Computed values

When Rh2CuAl3 [P2/m] is calculated with PBEsol, the unit-cell volume (Z = 1) is 78.73 Å³ and the volume per atom is 13.12 Å³.

When NaInO2 [R-3m, No. 166] is calculated with revPBE+D3, the unit-cell volume (hexagonal axes, 12 atoms) is 150.0 Å³.

We ran rSCAN on NiH3 [Pm-3m] and found that its unit-cell volume (4 atoms) is 18.37 Å³.

When NaInZrF6 [P312, No. 149] is calculated with r2SCAN, the unit-cell volume is 166.0 Å³ and the number of formula units Z is 1.

When MnPS3 [C2/m, No. 12] is calculated with rev-vdW-DF2, the unit-cell volume is 398.5 Å³, the number of atoms in the cell is 20 and the volume per atom is 19.93 Å³.

We ran r2SCAN+rVV10 on Sr2SnBi2 [Immm] and found that its unit-cell volume is 342.7 Å³ and its number of formula units Z is 2.

We ran PBE0 on m-LaVO4 and found that its unit-cell volume is 333.6 Å³ and its number of atoms in the cell is 24.

When Au2AlGaSSe3 [P1] is calculated with LDA, the unit-cell volume is 174.0 Å³ and the number of atoms in the cell is 8.

When BaCo2Ru2B4 [P-4] is calculated with PBE, the unit-cell volume is 220.1 Å³ and the number of formula units Z is 2.

We ran PBEsol on Ca2Ta2O7 [C2/m, No. 12] and found that its unit-cell volume (Z = 2) is 349.5 Å³ and its volume per atom is 15.89 Å³.

When RhZr2 [I4/mcm, No. 140] is calculated with HSEsol, the unit-cell volume (Z = 4) is 233.3 Å³.

When α-cristobalite SiO2 [P41212] is calculated with r2SCAN, the unit-cell volume is 172.1 Å³ and the number of atoms in the cell is 12.

We ran PBEsol on MgLa2InN [P4/mmm, No. 123] and found that its unit-cell volume is 116.0 Å³, its number of formula units Z is 1 and its volume per atom is 23.20 Å³.

We ran r2SCAN+rVV10 on HgPdF6 [R-3, No. 148] and found that its unit-cell volume (hexagonal axes, Z = 3) is 320.6 Å³.

When Mg3IBr5 [P31m, No. 157] is calculated with r2SCAN+rVV10, the unit-cell volume is 252.8 Å³, the number of formula units Z is 1 and the volume per atom is 28.09 Å³.

When MgGa2HfO6 [R3, No. 146] is calculated with r2SCAN, the unit-cell volume (hexagonal axes, Z = 3) is 314.3 Å³.